DFT results

Crystal, Functional, Remark, Phonon contribution to the entropy at 300 K [k_B per atom], Zero point energy EZP [meV per atom]
amorphous Ge44Sb20Te30Se6, r2SCAN+rVV10, a learned potential made the glass, 5.26, 22.9